Calculated properties

At the DFT-r2SCAN level, Y2AgAu4Al3 (P-4m2) shows a Bader volume averaged over Y sites of 16.6 Å^3, a Bader volume averaged over Ag sites of 20.0 Å^3, a Bader volume averaged over Au sites of 29.8 Å^3 and a Bader volume averaged over Al sites of 9.0 Å^3.
According to r2SCAN+U+rVV10, AgCoF₆ (P1̄, #2) has a V_zz at the Ag nucleus of -29.8 ×10²¹ V/m², a (V_xx − V_yy)/V_zz at the Ag site of 0.01, a V_zz at the Co nucleus of 7.36 ×10²¹ V/m², a (V_xx − V_yy)/V_zz at the Co site of 0.05, a size of the Co NMR quadrupolar coupling C_Q of 74.7 MHz and a highest zero-field quadrupole resonance frequency of the Co nuclei of 16.0 MHz.
According to DFT (LDA), Cs2AgAuTe2 (P-6m2) has a bulk modulus of 34 GPa.
According to DFT-PBEsol, YCu₂Pb (Fm3̄m, #225) has a C44 of 39.28 GPa, a ν_H of 0.342, a longitudinal wave speed c_L in a polycrystal of 3.612 km s⁻¹, a transverse sound velocity v_t of the polycrystalline aggregate of 1.771 km s⁻¹ and a Debye temperature from elastic wave velocities of 224.1 K.